Q: What does r2SCAN+rVV10 with HSE06 band edges give for Sr$_4$P$_2$O (001) on NiF$_2$ (100)?
A: The valence offset (film less substrate) is 3.78 eV and the conduction offset (film less substrate) is -0.299 eV.

Task: estimate the r2SCAN+rVV10 with dielectric-dependent hybrid r2SCAN band edges result for F-43m SiGe(110) on I-42d CuAlSe2(110) (remark: not checked against measurements).
Answer: valence offset (film less substrate) 1.21 eV

Task: estimate the r2SCAN+rVV10 with HSE06 band edges result for MgO (100) on Sr$_4$As$_2$O (001).
Answer: valence offset (film less substrate) -3.03 eV and conduction offset (film less substrate) 1.91 eV

Task: estimate the r2SCAN+rVV10 with HSE06 band edges result for InSe (0001) (P6$_3$/mmc) on Cs$_2$S$_3$ (110).
Answer: valence offset (film less substrate) -1.04 eV and conduction offset (film less substrate) -2.34 eV